W3Al4Ge2 in C2 was studied in DFT (r2SCAN), where its permittivity at 633 nm (ε1) equals 13 and its permittivity at 633 nm (ε2) equals 17.
tetragonal Ba2AgIn3Ge4 in P-4m2 was studied in DFT (r2SCAN), where its permittivity at 633 nm (ε1) equals 4.4 and its permittivity at 633 nm (ε2) equals 23.
tetragonal Sc2Pt9Bi in P4/mmm was studied in DFT (r2SCAN), where its permittivity at 633 nm (ε1) equals 15 and its permittivity at 633 nm (ε2) equals 32.
Within DFT (r2SCAN), orthorhombic ScRhSn2 in Cmcm is found to have a permittivity at 633 nm (ε1) of 3.4 and a permittivity at 633 nm (ε2) of 18.
Within DFT (r2SCAN), tetragonal BaCoRuAs2 in I-4m2 is found to have a permittivity at 633 nm (ε1) of 1.9 and a permittivity at 633 nm (ε2) of 14.
Within DFT (r2SCAN), Hf2InN in R3m is found to have a permittivity at 633 nm (ε1) of 3.9 and a permittivity at 633 nm (ε2) of 18.
cubic CaIn7 in Fm-3m was studied in DFT (r2SCAN), where its permittivity at 633 nm (ε1) equals -35 and its permittivity at 633 nm (ε2) equals 14.
orthorhombic Ca3AgIn2 in Cmmm was studied in DFT (r2SCAN), where its permittivity at 633 nm (ε1) equals -6.0 and its permittivity at 633 nm (ε2) equals 8.7.